Calculated properties

At the r²SCAN level, Sr2Au4Ga3Al (P-4m2) shows a colour CIELAB (L*) of 87, a colour CIELAB (a*) of -3, a colour CIELAB (b*) of 3 and a colour CIELAB (C*) of 4.
At the r²SCAN level, antiperovskite TlSc$_{3}$C shows a colour CIELAB (L*) of 75, a colour CIELAB (a*) of 1, a colour CIELAB (b*) of -2 and a colour CIELAB (C*) of 3.